* La2Hf2O7 [Cmc21]: DFT (r2SCAN) maximum effective transverse piezoelectric stress constant of a clamped thin film 3.09 C m⁻²